First-principles data

Calculations on Sc3Bi2Sb in Immm with r2SCAN+rVV10 yield a 5s-projected electron count per Sb site in the occupied bands of 1.6, a normalized first moment of the occupied Sb 5s projected density of states about E_F of -9.52 eV, a 5p-projected electron count per Sb site in the occupied bands of 4.0 and a normalized first moment of the occupied Sb 5p projected density of states about E_F of -2.67 eV.